First-principles data

At the r2SCAN with HSE06 band edges level, a substitutional Nb impurity at the Ti site (NbTi) in LiNbO3-type MgTiO₃ shows an emission bandwidth at 300 K for hole capture by a center of charge 0 of 0.48 eV.
According to r2SCAN with HSE06 band edges, a substitutional Nb impurity at the Mo site (NbMo) in LiInMo₃O₈ (space group P3m1) has an emission bandwidth at 300 K for hole capture by a center of charge -1 of 0.47 eV.